Computed values

compound & system & theory & work function [eV] \\
\hline
scandium titanium germanide (ScTiGe$_4$) & film with its surfaces parallel to the (010) planes, thickness t ≈ 9 Å (ordered-cell indices) & DFT (r2SCAN) & 4.29 \\